Formula	Space group	Theory	Conventional cell volume (Z = 2) [Å³]
NbPt2Zn	No. 139	r2SCAN	122.9